{"compound": "orthorhombic CrInO4", "space_group": "Cmcm, No. 63", "method": "r2SCAN+U", "rigidity modulus [GPa]": 40.8, "Young's modulus of elasticity [GPa]": 105, "Poisson's coefficient ν": 0.29, "density ρ [g/cm^3]": 4.86, "bulk modulus [GPa]": 75.9, "Ranganathan–Ostoja-Starzewski anisotropy index": 0.77}
{"compound": "monoclinic VSc2Te4", "space_group": "Cm, No. 8", "method": "r2SCAN+rVV10", "rigidity modulus [GPa]": 31, "Young's modulus of elasticity [GPa]": 78}
{"compound": "tetragonal Pd9Fe2Mn", "space_group": "P4/mmm, No. 123", "method": "r2SCAN meta-GGA", "rigidity modulus [GPa]": 68.9, "Young's modulus of elasticity [GPa]": 183, "Poisson's coefficient ν": 0.33, "density ρ [g/cm^3]": 10.7, "bulk modulus [GPa]": 179, "Ranganathan–Ostoja-Starzewski anisotropy index": 0.80}
{"compound": "monoclinic SbTe2", "space_group": "C2/m, No. 12", "method": "r2SCAN+rVV10", "rigidity modulus [GPa]": 9, "Young's modulus of elasticity [GPa]": 25}
{"compound": "orthorhombic Zn5CuTi6", "space_group": "Cmmm, No. 65", "method": "r2SCAN meta-GGA", "rigidity modulus [GPa]": 54.4, "Young's modulus of elasticity [GPa]": 142, "Poisson's coefficient ν": 0.30, "density ρ [g/cm^3]": 6.15, "bulk modulus [GPa]": 119, "Ranganathan–Ostoja-Starzewski anisotropy index": 4.3}
{"compound": "trigonal SnInPd3Na", "space_group": "P3m1, No. 156", "method": "r2SCAN meta-GGA", "rigidity modulus [GPa]": 42, "Young's modulus of elasticity [GPa]": 109}
{"compound": "orthorhombic Zn3Zr3Hf2", "space_group": "Immm, No. 71", "method": "r2SCAN meta-GGA", "rigidity modulus [GPa]": 35.9, "Young's modulus of elasticity [GPa]": 97.2, "Poisson's coefficient ν": 0.35, "density ρ [g/cm^3]": 8.81, "bulk modulus [GPa]": 109, "Ranganathan–Ostoja-Starzewski anisotropy index": 2.0}
{"compound": "orthorhombic AuPtDy", "space_group": "Pnma, No. 62", "method": "r2SCAN meta-GGA", "rigidity modulus [GPa]": 36, "Young's modulus of elasticity [GPa]": 98}